First-principles data

Ag7PSe6 argyrodite / DFT (r2SCAN) / modulus of rigidity 13.4 GPa / Young's modulus E 36.4 GPa / Poisson's ratio ν 0.36 / mass density 6.59 g/cm3 / incompressibility K 42.4 GPa / universal anisotropy 0.10